Simulation summary

## InAl3Se4 (Pm-3m, no. 221), +1.6% [110] uniaxial strain
DFT-HSE06 results
remark: without LO-TO splitting
highest optical phonon frequency at Γ: 188 cm-1

## BiCa4Te2Cl (I4/mmm, no. 139)
DFT-PBEsol results
remark: without LO-TO splitting
highest optical phonon frequency at Γ: 189 cm-1

## LiMoO6P (P21/c, no. 14)
DFT-r2SCAN results
remark: without LO-TO splitting
highest optical phonon frequency at Γ: 1141 cm-1

## calcium metagermanate garnet
DFT-r2SCAN results
remark: without LO-TO splitting
highest optical phonon frequency at Γ: 821 cm-1